Crystal & Space group & System & Theory & Remark & Result & observed \\
\hline
NiAuIn$_{2}$ & P-3m1 & - & r2SCAN meta-GGA & - & volume 19.7 Å³ per atom & - \\
V$_{10}$Ge$_{7}$ & P-31m & - & r2SCAN meta-GGA & - & states at the Fermi level 0.60 per eV per atom & - \\
Au$_{5}$In$_{6}$Sb$_{4}$ & P1 & substitutional Pb on the In site (site 5 of 6), 1 out of 12 & r2SCAN meta-GGA & - & density of states within about 0.4 eV of the Fermi level 0.356 states/eV per atom & - \\
TiSnTaSe$_{6}$ & P3m1 & - & SCAN+rVV10 & doubtful: it includes the strain energy of another functional's geometry & energy of formation -0.77 eV per atom & - \\
Ba$_{2}$OTe & P4/nmm & O-site vacancy & r²SCAN+rVV10 with HSE06 band edges & further charges may be stable & transition level above valence band (+2/+1) 1.56 eV; transition level below conduction band (+2/+1) 1.04 eV & - \\
CsSbCl4 & C2/m & - & r²SCAN+rVV10 & - & energy above hull 8 meV/atom; cohesive energy 3.04 eV/atom; density 3.62 g/cm³; formation energy with spin-orbit coupling -1.566 eV/atom & - \\
NiAuIn$_{4}$ & P4/mmm & neutral In-site vacancy, vs. pure elements, 24 atoms/cell & SevenNet-0 (machine-learned potential) & - & defect formation energy 0.91 eV & - \\
Ni2PtAu & P4/mmm & - & r2SCAN meta-GGA & - & interband ε2 (3 eV) 12; interband ε2 (5 eV) 5.3 & - \\
NiGaSi & P4/nmm & - & r2SCAN meta-GGA & - & electrons per atom (filled shells, Ni 3d) 8.9; band centre from the Fermi level (filled shells, Ni 3d) -2.87 eV; electrons per atom (filled shells, Ga 4s) 1.1; band centre from the Fermi level (filled shells, Ga 4s) -7.07 eV; electrons per atom (filled shells, Ga 4p) 2.2; band centre from the Fermi level (filled shells, Ga 4p) -4.10 eV & - \\
Ta5Si3N & P63/mcm & - & r2SCAN meta-GGA & - & nearest neighbours (Ta–N) 2.21 Å; nearest neighbours (Ta–Si) 2.62 Å & - \\
Ba$_{3}$ZrTi$_{2}$O$_{9}$ & P-3m1 & - & r2SCAN meta-GGA & - & energy above hull 6 meV/atom; cohesive energy 6.58 eV/atom; density 6.14 g/cm³ & - \\
Ti2NiSi2 & C2/m & - & r2SCAN meta-GGA & - & states at the Fermi level per eV per atom of its element (Ti 3d) 1.21; states at the Fermi level per eV per atom of its element (Ni 3d) 0.45; states at the Fermi level per eV per atom of its element (Si 3p) 0.13 & - \\
ScMnRu$_{2}$ & P4/mmm & - & r2SCAN meta-GGA & - & nearest neighbours (Mn–Ru) 2.68 Å; nearest neighbours (Sc–Ru) 2.68 Å & - \\
La$_{2}$RuAgZn & P2$_{1}$/m & - & r2SCAN meta-GGA & - & plasma frequency 2.94 eV; rms Fermi velocity 3.41 ×10⁵ m/s; resistivity times mean free path 20.5 ×10⁻¹⁶ Ω m²; lowest plasma frequency 2.46 eV; highest plasma frequency 3.47 eV; resistivity times mean free path along best axis 16.0 ×10⁻¹⁶ Ω m² & - \\
Al9In3N2 & P-3m1 & - & DFT (PBEsol) & - & density of states within about 0.4 eV of the Fermi level 0.349 states/eV per atom & - \\
C8H22Al2F2N2O8P2 & P-1 & - & r²SCAN+rVV10 & - & mean Bader basin volume (F) 18.1 Å³ & - \\
Ca5Pd2 & C2/c & - & r2SCAN meta-GGA & - & electrons per atom (filled shells, Pd 4d) 9.7; band centre from the Fermi level (filled shells, Pd 4d) -3.03 eV & - \\
BaPdSbO6 & P312 & (11-20) surface, 7.9 Å film & MACE-MPA-0 (machine-learned potential) & - & surface energy 0.87 J/m² & - \\
Mg$_{2}$Ga$_{2}$Te$_{5}$ & P-3m1 & - & r²SCAN+rVV10 & - & volume 29.7 Å³ per atom & - \\
K$_{3}$Ag$_{2}$MnCl$_{9}$ & P-3m1 & - & r²SCAN+U+rVV10 & - & electrons per atom (filled shells, Cl 3p) 5.6; band centre from the Fermi level (filled shells, Cl 3p) -2.63 eV & - \\
chalcopyrite zinc tin diphosphide & - & - & r²SCAN with independent particles and HSE06's gap & - & spread of the onset of absorption between polarisations 0.01 eV; electronic permittivity by independent particles 9.84; limiting solar efficiency of a film 500 nm thick 26.2 %; absorption coefficient at 589 nm 3.54 per μm & electronic permittivity = 8.08 (chalcopyrite, 300 K) \\
Y(SeO$_{3}$)F & P-1 & - & r2SCAN meta-GGA & - & energy above hull 10 meV/atom; cohesive energy 5.25 eV/atom; density 3.98 g/cm³ & - \\
alpha-spodumene (LiAlSi$_{2}$O$_{6}$) & - & substitutional Mg on the Al site & r²SCAN with HSE06 band edges & further charges may be stable & transition level above valence band (0/-1) 1.91 eV; transition level below conduction band (0/-1) 5.64 eV & - \\
NiPt$_{6}$Ge & Fmmm & - & r2SCAN meta-GGA & - & quadrupole coupling size (Ge) 13.4 MHz; highest NQR line (Ge) 2.18 MHz & - \\
LiLaTi$_{2}$O$_{6}$ & R3 & - & SevenNet-l3i5 (machine-learned potential) & - & volume 11.7 Å³ per atom & - \\
Mg$_{3}$TeSe$_{2}$ & Cc & evaluated at temperature T = 300 K & r²SCAN+rVV10 & - & frequency below which heat is carried (50%) 38 cm-1; frequency below which heat is carried (90%) 91 cm-1 & - \\
AlVTe2O8 & P21/c & - & r²SCAN+rVV10 & - & elastic constant (C11) 68.3 GPa; elastic constant (C12) 26.2 GPa; elastic constant (C13) 38.3 GPa; elastic constant (C22) 141 GPa; elastic constant (C23) 46.2 GPa; elastic constant (C33) 117 GPa & - \\
Mg$_{4}$FeRh$_{5}$ & P4/mmm & - & r2SCAN meta-GGA & - & elastic constant (C11) 224 GPa; elastic constant (C12) 109 GPa; elastic constant (C13) 99.5 GPa; elastic constant (C33) 207 GPa; elastic constant (C44) 87.1 GPa; elastic constant (C66) 87.5 GPa & - \\
Cu$_{6}$Zn$_{3}$Ga & P2$_{1}$/m & - & r2SCAN meta-GGA & - & elastic constant (C46) 10.7 GPa & - \\
Cu$_{2}$CdSiS$_{4}$ & P-42m & - & HSE06 hybrid DFT & - & net moment 0.00 μB per atom & - \\
Ba$_{2}$Sc$_{2}$As$_{2}$O & I4/mmm & - & r2SCAN meta-GGA & - & field gradient Vzz (Ba) -2.53 ×10²¹ V/m²; field gradient's asymmetry (Ba) 0.00; quadrupole coupling size (Ba) 14.4 MHz; highest NQR line (Ba) 7.21 MHz; field gradient Vzz (Sc) -4.46 ×10²¹ V/m²; field gradient's asymmetry (Sc) 0.65 & - \\
Sr$_{2}$CaNpN$_{4}$ & Fmm2 & - & r2SCAN meta-GGA & - & field gradient Vzz (Sr) -4.99 ×10²¹ V/m²; field gradient's asymmetry (Sr) 0.00; quadrupole coupling size (Sr) 36.8 MHz; highest NQR line (Sr) 6.13 MHz; field gradient Vzz (Ca) 10.5 ×10²¹ V/m²; field gradient's asymmetry (Ca) 0.01 & - \\